Computed values

Ni2IrPt (P4/mmm)
functional: DFT-r2SCAN
bandwidth of spin-wave excitations: 194 meV

La2ScGe2 (P4/mbm)
functional: DFT-r2SCAN
bandwidth of spin-wave excitations: 80 meV

Ba4CrNb3O12 (Im-3m)
functional: DFT-r2SCAN
bandwidth of spin-wave excitations: 148 meV